Simulation summary

| compound | space group | case | functional | remark | result |
|---|---|---|---|---|---|
| Sr3AlSb3 | Cmce | Te on Sb's site, site 16g at 0.16 0.21 0.62 | HSE | further charges may be stable | (0/+) level relative to the valence band maximum 1.00 eV; (0/+) level's depth below the conduction band minimum 0.03 eV |
| BeZn3Te4 | P-43m, cubic | nitrogen substitutional on tellurium | r2SCAN+rVV10 with HSE06 band edges | - | (−/0) level relative to the valence band maximum 0.10 eV; (−/0) level's depth below the conduction band minimum 2.68 eV |
| BaAl2O(BO3)2 | R32 | O vacancy, site 18f at 0.03 0.57 0.93 | r2SCAN with HSE06 band edges | - | (0/2+) level relative to the valence band maximum 2.61 eV; (0/2+) level's depth below the conduction band minimum 3.78 eV; (−/0) level relative to the valence band maximum 6.06 eV; (−/0) level's depth below the conduction band minimum 0.33 eV |
| InGeTe3 | R-3, rhombohedral | bromine substitutional on tellurium | HSE | further charges may be stable | (−/+) level relative to the valence band maximum 1.06 eV; (−/+) level's depth below the conduction band minimum 0.09 eV |
| ZnMg5O6 | C2/m, monoclinic | nitrogen substitutional on oxygen, crystallographic site 4i, (x, y, z) = (0.25, 0, 0.75) | HSE | - | (0/+) level relative to the valence band maximum 0.89 eV; (0/+) level's depth below the conduction band minimum 4.61 eV; (−/0) level relative to the valence band maximum 1.91 eV; (−/0) level's depth below the conduction band minimum 3.59 eV |
| BaSn2O3 | C2/c | O vacancy, site 4e at 0 0.63 0.25 | DD-RSH-CAM | further charges may be stable | (+/2+) level relative to the valence band maximum 0.60 eV; (+/2+) level's depth below the conduction band minimum 1.51 eV; (0/+) level relative to the valence band maximum 0.84 eV; (0/+) level's depth below the conduction band minimum 1.28 eV |
| orthorhombic CaZrO3 | Pnma | Zr vacancy | r2SCAN with HSE06 band edges | - | (0/+) level relative to the valence band maximum 1.44 eV; (0/+) level's depth below the conduction band minimum 4.21 eV; (3−/0) level relative to the valence band maximum 1.70 eV; (3−/0) level's depth below the conduction band minimum 3.94 eV |
| Cu2SiTe3 | Cc, monoclinic | nitrogen substitutional on tellurium, 4a site at (0.38, 0.08, 0.13) | r2SCAN+rVV10 with HSE06 band edges | - | (−/0) level relative to the valence band maximum 0.03 eV; (−/0) level's depth below the conduction band minimum 0.84 eV |
| GaAgSiS4 | I-4, tetragonal | fluorine substitutional on sulfur | HSE | - | (0/+) level relative to the valence band maximum 2.20 eV; (0/+) level's depth below the conduction band minimum 1.36 eV; (−/0) level relative to the valence band maximum 2.34 eV; (−/0) level's depth below the conduction band minimum 1.22 eV |
| Sn3In4O12 | P1, triclinic | indium vacancy, 1a site at (0, 0, 0) | r2SCAN with HSE06 band edges | - | (+/2+) level relative to the valence band maximum 1.14 eV; (+/2+) level's depth below the conduction band minimum 1.60 eV; (0/+) level relative to the valence band maximum 1.71 eV; (0/+) level's depth below the conduction band minimum 1.04 eV |
| wurtzite-derived Mg2PN3 | - | nitrogen self-interstitial | r2SCAN with HSE06 band edges | - | (−/0) level relative to the valence band maximum 2.12 eV; (−/0) level's depth below the conduction band minimum 2.94 eV; (3−/−) level relative to the valence band maximum 4.42 eV; (3−/−) level's depth below the conduction band minimum 0.64 eV |
| glassy gallium-oxygen (40 at.% Ga and 60 at.% O) | - | interstitial titanium atom, avg. over sites | HSE | this method failed its lab check; a learned potential made the glass | (2+/3+) level relative to the valence band maximum 3.46 eV; (2+/3+) level's depth below the conduction band minimum 0.26 eV; (+/2+) level relative to the valence band maximum 3.49 eV; (+/2+) level's depth below the conduction band minimum 0.24 eV; (+/3+) level relative to the valence band maximum 3.43 eV; (+/3+) level's depth below the conduction band minimum 0.31 eV |
| IGZO | P2/m, monoclinic | complex of the indium vacancy and an interstitial hydrogen atom, compositionally ordered alloy | HSE | - | (2−/−) level relative to the valence band maximum 1.24 eV; (2−/−) level's depth below the conduction band minimum 1.74 eV |
| KInBr3 | P-3 | Br vacancy, site 6g at 0.09 0.39 0.12 | HSE | - | (−/+) level relative to the valence band maximum 2.46 eV; (−/+) level's depth below the conduction band minimum 0.86 eV |
| Mg2SrAs2 | P-3m1, trigonal | interstitial hydrogen atom | r2SCAN+rVV10 with HSE06 band edges | - | (−/+) level relative to the valence band maximum 0.83 eV; (−/+) level's depth below the conduction band minimum 1.12 eV |
| Sc3YSe6 | P21/m, monoclinic | manganese substitutional on scandium, 2e site (0.71, 0.25, 0.98) | HSE | - | (0/+) level relative to the valence band maximum 0.00 eV; (0/+) level's depth below the conduction band minimum 1.17 eV; (−/0) level relative to the valence band maximum 0.32 eV; (−/0) level's depth below the conduction band minimum 0.85 eV |
| zircon-type hafnium silicate | - | complex of a nitrogen substitutional on oxygen and the oxygen vacancy | HSE | - | (3−/−) level relative to the valence band maximum 6.73 eV; (3−/−) level's depth below the conduction band minimum 0.51 eV |
| C22H8F8 | P-1, triclinic | hydrogen vacancy, crystallographic site 2i, (x, y, z) = (0.52, 0.44, 0.86) | HSE | - | (−/0) level relative to the valence band maximum 3.04 eV; (−/0) level's depth below the conduction band minimum 0.39 eV |
| Y3Ga5O12 | Ia-3d | Mg on Y's site | DD-RSH-CAM | further charges may be stable | (−/0) level relative to the valence band maximum 2.29 eV; (−/0) level's depth below the conduction band minimum 4.50 eV |
| TaLi7O6 | R3, rhombohedral | lithium vacancy, 9b site (0.02, 0.73, 0.56) | r2SCAN with HSE06 band edges | further charges may be stable | (−/0) level relative to the valence band maximum 1.46 eV; (−/0) level's depth below the conduction band minimum 4.64 eV |
| HgLiCsTe2 | I-4m2, tetragonal | iron substitutional on lithium | r2SCAN+rVV10 with HSE06 band edges | further charges may be stable | (+/2+) level relative to the valence band maximum 0.48 eV; (+/2+) level's depth below the conduction band minimum 1.02 eV; (0/+) level relative to the valence band maximum 1.31 eV; (0/+) level's depth below the conduction band minimum 0.19 eV |
| Hf3ZrO8 | I-42m | Ho on Zr's site | HSE | 4f levels left out | (−/+) level relative to the valence band maximum 1.29 eV; (−/+) level's depth below the conduction band minimum 4.88 eV |
| BeZnSn2As4 | I-4 | Al on Zn's site | HSE | - | (0/+) level relative to the valence band maximum 1.15 eV; (0/+) level's depth below the conduction band minimum 0.00 eV |
| glassy germanium-oxygen (33.3 at.% Ge and 66.7 at.% O) | - | sulfur substitutional on oxygen, avg. over sites | HSE | this method failed its lab check; a learned potential made the glass; often metastable | (−/0) level relative to the valence band maximum 5.90 eV; (−/0) level's depth below the conduction band minimum -0.67 eV |
| K5Na3Mo4O16 | P1 | O vacancy, site 1a at 0.76 0.05 0.67 | DD-RSH-CAM | further charges may be stable | (0/2+) level relative to the valence band maximum 5.35 eV; (0/2+) level's depth below the conduction band minimum 3.10 eV; (−/0) level relative to the valence band maximum 7.64 eV; (−/0) level's depth below the conduction band minimum 0.81 eV |
| Al5Bi3O12 | Ia-3d, cubic | bismuth self-interstitial | r2SCAN with HSE06 band edges | - | (+/3+) level relative to the valence band maximum 2.85 eV; (+/3+) level's depth below the conduction band minimum 1.51 eV; (−/+) level relative to the valence band maximum 2.90 eV; (−/+) level's depth below the conduction band minimum 1.46 eV |
| NbCa7Si4O17F | Pc, monoclinic | oxygen vacancy, 2a site at (0.64, 0.27, 0.18) | DD-RSH-CAM | further charges may be stable | (+/2+) level relative to the valence band maximum 4.57 eV; (+/2+) level's depth below the conduction band minimum 3.30 eV; (0/+) level relative to the valence band maximum 5.75 eV |
| 4H-silicon carbide | - | complex of a vanadium substitutional on silicon and a carbon self-interstitial | HSE | - | (2+/3+) level relative to the valence band maximum 0.33 eV; (2+/3+) level's depth below the conduction band minimum 2.81 eV; (+/2+) level relative to the valence band maximum 0.84 eV; (+/2+) level's depth below the conduction band minimum 2.30 eV; (0/+) level relative to the valence band maximum 1.24 eV; (0/+) level's depth below the conduction band minimum 1.90 eV |
| CdMg3Te4 | P-43m, cubic | interstitial hydrogen atom | DD-RSH-CAM | - | (−/+) level relative to the valence band maximum 1.75 eV; (−/+) level's depth below the conduction band minimum 1.59 eV |
| stibnite antimony trisulfide | - | antisite antimony on the sulfur sublattice, Wyckoff position 4c at (0.38, 0.25, 0.56) | r2SCAN+rVV10 with HSE06 band edges | - | (+/3+) level relative to the valence band maximum 0.68 eV; (+/3+) level's depth below the conduction band minimum 1.15 eV; (−/+) level relative to the valence band maximum 1.02 eV; (−/+) level's depth below the conduction band minimum 0.80 eV |
| Cu2ZnGeSe2S2 | Pmn21 | Li on Zn's site | r2SCAN with HSE06 band edges | - | (−/0) level relative to the valence band maximum 0.06 eV; (−/0) level's depth below the conduction band minimum 1.40 eV |
| zincblende indium phosphide | - | sodium substitutional on indium | r2SCAN+rVV10 with HSE06 band edges | further charges may be stable | (2−/−) level relative to the valence band maximum 0.74 eV; (2−/−) level's depth below the conduction band minimum 0.68 eV |